Within WC, Cs2Rb2BeAs2 in R-3m is found to have a volume of 39.7 Å³/atom.

tetragonal Co2B in I4/mcm, tetragonal was studied in r2SCAN with spin-orbit coupling in second variation, where its orbital moment of the most magnetic atom in r2SCAN equals 0.044 μB.